{"compound": "RbCaAs", "space_group": "P4/nmm", "method": "r2SCAN+rVV10", "net moment per formula unit [μB]": 0.00}
{"compound": "CsPt", "space_group": "Cmcm", "method": "GGA-PBE", "net moment per formula unit [μB]": 0.00}
{"compound": "Te₃SeO₈", "space_group": "P1̄", "method": "r2SCAN+D4", "net moment per formula unit [μB]": 0.00}
{"compound": "ScCo₃C₂", "space_group": "P6/mmm", "method": "r²SCAN", "net moment per formula unit [μB]": 0.00}